- V6O7F5 (P1, no. 1): r2SCAN+U electron effective mass m_n* (density of states) 2.0 m_e, effective conduction band density of states (300 K) 7.1e+19 cm^-3, energy offset of the next same-spin conduction band 0.22 eV, energy separation to the opposite-spin conduction band minimum 1.61 eV, effective hole mass 4.6 m_e, density of states effective mass of holes 4.1 m_e
- film of orthorhombic calcium stannate (010) on CaMg2Sb2(0001): r2SCAN+rVV10 work of separation per unit area 2.01 J/m2, smallest cross-interface atomic separation 1.97 Å, interfacial dipole shift 0.14 eV